Simulation summary

| Compound | Space group | Method | Result |
|---|---|---|---|
| NiGa2Se4 | P-3m1 | r2SCAN+rVV10 | V$_{zz}$ at the Ni nucleus 1.47 ×10²¹ V/m²; nickel electric field gradient (EFG) asymmetry parameter 0.16; magnitude of C$_Q$(Ni) 5.77 MHz; highest NQR transition frequency for Ni 2.90 MHz; V$_{zz}$ at the Ga nucleus -5.95 ×10²¹ V/m²; gallium electric field gradient (EFG) asymmetry parameter 0.03 |
| AgCuO$_2$ | C2/m | r2SCAN | V$_{zz}$ at the O nucleus -7.73 ×10²¹ V/m²; oxygen electric field gradient (EFG) asymmetry parameter 0.11; magnitude of C$_Q$(O) 4.79 MHz; highest NQR transition frequency for O 1.43 MHz |
| EuNi$_2$Ge$_2$ | I4/mmm | r2SCAN | V$_{zz}$ at the Eu nucleus -3.22 ×10²¹ V/m²; europium electric field gradient (EFG) asymmetry parameter 0.04; magnitude of C$_Q$(Eu) 70.3 MHz; highest NQR transition frequency for Eu 21.1 MHz; V$_{zz}$ at the Ni nucleus 0.05 ×10²¹ V/m²; nickel electric field gradient (EFG) asymmetry parameter 0.23 |
| Zr$_2$Ge | I4/mmm | r2SCAN | V$_{zz}$ at the Ge nucleus -1.73 ×10²¹ V/m²; germanium electric field gradient (EFG) asymmetry parameter 0.00; magnitude of C$_Q$(Ge) 8.19 MHz; highest NQR transition frequency for Ge 1.37 MHz |
| InTiS2 | P3m1 | r2SCAN+rVV10 | V$_{zz}$ at the In nucleus 9.56 ×10²¹ V/m²; indium electric field gradient (EFG) asymmetry parameter 0.00; magnitude of C$_Q$(In) 178 MHz; highest NQR transition frequency for In 29.7 MHz; V$_{zz}$ at the Ti nucleus -2.10 ×10²¹ V/m²; titanium electric field gradient (EFG) asymmetry parameter 0.00 |
| Rb$_5$K$_3$H$_8$ | R$\bar{3}$m | r2SCAN+rVV10 | V$_{zz}$ at the K nucleus -0.43 ×10²¹ V/m²; potassium electric field gradient (EFG) asymmetry parameter 0.96; magnitude of C$_Q$(K) 0.634 MHz; highest NQR transition frequency for K 0.362 MHz |
| CaInSb | I4/mmm | r2SCAN+rVV10 | V$_{zz}$ at the Ca nucleus 1.61 ×10²¹ V/m²; calcium electric field gradient (EFG) asymmetry parameter 0.00; magnitude of C$_Q$(Ca) 1.59 MHz; highest NQR transition frequency for Ca 0.341 MHz; V$_{zz}$ at the In nucleus -4.78 ×10²¹ V/m²; indium electric field gradient (EFG) asymmetry parameter 0.44 |
| RuTeSe | P2$_1$3 | r2SCAN | V$_{zz}$ at the Ru nucleus -5.14 ×10²¹ V/m²; ruthenium electric field gradient (EFG) asymmetry parameter 0.00; magnitude of C$_Q$(Ru) 57.2 MHz; highest NQR transition frequency for Ru 17.2 MHz; V$_{zz}$ at the Te nucleus 47.3 ×10²¹ V/m²; tellurium electric field gradient (EFG) asymmetry parameter 0.00 |
| SrC$_2$ | C2/m | r2SCAN | V$_{zz}$ at the Sr nucleus 2.97 ×10²¹ V/m²; strontium electric field gradient (EFG) asymmetry parameter 0.59; magnitude of C$_Q$(Sr) 21.9 MHz; highest NQR transition frequency for Sr 3.55 MHz |
| Pd9ZnAl2 | P4/mmm | r2SCAN | V$_{zz}$ at the Zn nucleus 0.45 ×10²¹ V/m²; zinc electric field gradient (EFG) asymmetry parameter 0.00; magnitude of C$_Q$(Zn) 1.34 MHz; highest NQR transition frequency for Zn 0.402 MHz; V$_{zz}$ at the Al nucleus -0.12 ×10²¹ V/m²; aluminum electric field gradient (EFG) asymmetry parameter 0.00 |
| Nb3MnB7 | Cmcm | r2SCAN | V$_{zz}$ at the Mn nucleus 3.32 ×10²¹ V/m²; manganese electric field gradient (EFG) asymmetry parameter 0.68; magnitude of C$_Q$(Mn) 26.5 MHz; highest NQR transition frequency for Mn 7.39 MHz |
| FePdIrO$_6$ | P$\bar{3}$1c | r2SCAN+U | V$_{zz}$ at the Fe nucleus 0.49 ×10²¹ V/m²; iron electric field gradient (EFG) asymmetry parameter 0.00; V$_{zz}$ at the O nucleus 10.0 ×10²¹ V/m²; oxygen electric field gradient (EFG) asymmetry parameter 0.94; magnitude of C$_Q$(O) 6.22 MHz; highest NQR transition frequency for O 1.66 MHz |
| Hf6NiSb2 | P-62m | r2SCAN | V$_{zz}$ at the Ni nucleus 5.36 ×10²¹ V/m²; nickel electric field gradient (EFG) asymmetry parameter 0.00; magnitude of C$_Q$(Ni) 21.0 MHz; highest NQR transition frequency for Ni 10.5 MHz; V$_{zz}$ at the Sb nucleus -1.20 ×10²¹ V/m²; antimony electric field gradient (EFG) asymmetry parameter 0.00 |
| Ac(NO3)2Br | C2/c | r2SCAN | V$_{zz}$ at the Br nucleus 17.0 ×10²¹ V/m²; bromine electric field gradient (EFG) asymmetry parameter 0.03; magnitude of C$_Q$(Br) 127 MHz; highest NQR transition frequency for Br 63.3 MHz |
| BaPt$_2$Sn | Pnma | r2SCAN | V$_{zz}$ at the Ba nucleus -5.57 ×10²¹ V/m²; barium electric field gradient (EFG) asymmetry parameter 0.42; magnitude of C$_Q$(Ba) 31.8 MHz; highest NQR transition frequency for Ba 16.3 MHz; V$_{zz}$ at the Sn nucleus -10.4 ×10²¹ V/m²; tin electric field gradient (EFG) asymmetry parameter 0.85 |
| Cs$_2$PuO$_2$Cl$_4$ | C2/m | r2SCAN+U | V$_{zz}$ at the Cs nucleus -2.59 ×10²¹ V/m²; cesium electric field gradient (EFG) asymmetry parameter 0.32; magnitude of C$_Q$(Cs) 0.215 MHz; highest NQR transition frequency for Cs 0.046 MHz; V$_{zz}$ at the O nucleus 2.97 ×10²¹ V/m²; oxygen electric field gradient (EFG) asymmetry parameter 0.07 |
| Ba$_2$RuO$_3$ | Immm | r2SCAN | V$_{zz}$ at the Ba nucleus -6.42 ×10²¹ V/m²; barium electric field gradient (EFG) asymmetry parameter 0.10; magnitude of C$_Q$(Ba) 36.6 MHz; highest NQR transition frequency for Ba 18.4 MHz; V$_{zz}$ at the Ru nucleus 11.7 ×10²¹ V/m²; ruthenium electric field gradient (EFG) asymmetry parameter 0.25 |
| ThRh$_2$Ge$_2$ | I4/mmm | r2SCAN | V$_{zz}$ at the Th nucleus -11.4 ×10²¹ V/m²; thorium electric field gradient (EFG) asymmetry parameter 0.00; magnitude of C$_Q$(Th) 854 MHz; highest NQR transition frequency for Th 256 MHz; V$_{zz}$ at the Rh nucleus -2.94 ×10²¹ V/m²; rhodium electric field gradient (EFG) asymmetry parameter 0.00 |
| TiNbMnRh | P4mm | r2SCAN | V$_{zz}$ at the Rh nucleus 1.28 ×10²¹ V/m²; rhodium electric field gradient (EFG) asymmetry parameter 0.00 |
| Ca$_2$Pt$_2$Ge | Fdd2 | r2SCAN | V$_{zz}$ at the Ca nucleus 3.07 ×10²¹ V/m²; calcium electric field gradient (EFG) asymmetry parameter 0.96; magnitude of C$_Q$(Ca) 3.03 MHz; highest NQR transition frequency for Ca 0.584 MHz; V$_{zz}$ at the Ge nucleus -4.07 ×10²¹ V/m²; germanium electric field gradient (EFG) asymmetry parameter 0.45 |
| YMgNi | C2/m | r2SCAN | V$_{zz}$ at the Ni nucleus -3.85 ×10²¹ V/m²; nickel electric field gradient (EFG) asymmetry parameter 0.74; magnitude of C$_Q$(Ni) 15.1 MHz; highest NQR transition frequency for Ni 8.20 MHz |
| Cr$_3$SeI$_4$Cl$_3$ | P3m1 | r2SCAN+U+rVV10 | V$_{zz}$ at the Cl nucleus -13.3 ×10²¹ V/m²; chlorine electric field gradient (EFG) asymmetry parameter 0.25; magnitude of C$_Q$(Cl) 26.2 MHz; highest NQR transition frequency for Cl 13.2 MHz |
| Ti$_2$FeRh$_2$CuAl$_2$ | P$\bar{4}$m2 | r2SCAN | V$_{zz}$ at the Ti nucleus -0.97 ×10²¹ V/m²; titanium electric field gradient (EFG) asymmetry parameter 1; magnitude of C$_Q$(Ti) 5.77 MHz; highest NQR transition frequency for Ti 1.10 MHz; V$_{zz}$ at the Fe nucleus -0.73 ×10²¹ V/m²; iron electric field gradient (EFG) asymmetry parameter 0.00 |
| Cu$_2$CdGeSe$_2$S$_2$ | C2 | r2SCAN | V$_{zz}$ at the Ge nucleus -0.69 ×10²¹ V/m²; germanium electric field gradient (EFG) asymmetry parameter 0.01; magnitude of C$_Q$(Ge) 3.26 MHz; highest NQR transition frequency for Ge 0.544 MHz; V$_{zz}$ at the Se nucleus 28.2 ×10²¹ V/m²; selenium electric field gradient (EFG) asymmetry parameter 0.21 |
| RbEu$_4$F$_{10}$ | I4/mmm | r2SCAN | V$_{zz}$ at the Rb nucleus -7.81 ×10²¹ V/m²; rubidium electric field gradient (EFG) asymmetry parameter 0.00; magnitude of C$_Q$(Rb) 25.2 MHz; highest NQR transition frequency for Rb 12.6 MHz |
| RaTiTeO6 | P-31c | r2SCAN | V$_{zz}$ at the Te nucleus -0.32 ×10²¹ V/m²; tellurium electric field gradient (EFG) asymmetry parameter 0.00; V$_{zz}$ at the O nucleus 9.10 ×10²¹ V/m²; oxygen electric field gradient (EFG) asymmetry parameter 0.11; magnitude of C$_Q$(O) 5.63 MHz; highest NQR transition frequency for O 1.69 MHz |
| Ni$_2$PtIn | I$\bar{4}$m2 | r2SCAN | V$_{zz}$ at the In nucleus -3.19 ×10²¹ V/m²; indium electric field gradient (EFG) asymmetry parameter 0.00; magnitude of C$_Q$(In) 59.6 MHz; highest NQR transition frequency for In 9.94 MHz |
| Y$_5$In$_2$Si | Pbam | r2SCAN | V$_{zz}$ at the In nucleus 10.8 ×10²¹ V/m²; indium electric field gradient (EFG) asymmetry parameter 0.31; magnitude of C$_Q$(In) 202 MHz; highest NQR transition frequency for In 33.4 MHz; V$_{zz}$ at the Si nucleus 4.28 ×10²¹ V/m²; silicon electric field gradient (EFG) asymmetry parameter 0.46 |
| Ba$_5$CaTe$_6$ | C2/m | r2SCAN+rVV10 | V$_{zz}$ at the Ca nucleus -0.045 ×10²¹ V/m²; calcium electric field gradient (EFG) asymmetry parameter 0.12; magnitude of C$_Q$(Ca) 0.044 MHz; highest NQR transition frequency for Ca 0.009 MHz |
| Ba$_3$Si$_2$As$_4$ | C2/c | r2SCAN+rVV10 | V$_{zz}$ at the Si nucleus 2.81 ×10²¹ V/m²; silicon electric field gradient (EFG) asymmetry parameter 0.74 |
| Cs$_2$GeB$_4$S$_9$ | C2 | r2SCAN+rVV10 | V$_{zz}$ at the Ge nucleus -3.08 ×10²¹ V/m²; germanium electric field gradient (EFG) asymmetry parameter 0.64; magnitude of C$_Q$(Ge) 14.6 MHz; highest NQR transition frequency for Ge 2.35 MHz |
| Li4Dy3BiS8 | R-3m | r2SCAN | V$_{zz}$ at the Bi nucleus -1.69 ×10²¹ V/m²; bismuth electric field gradient (EFG) asymmetry parameter 0.00; magnitude of C$_Q$(Bi) 17.3 MHz; highest NQR transition frequency for Bi 2.88 MHz |